crystal; space group; theory; calculated bandgap energy [eV]
HfAu; Pmma; HLE17; 0.00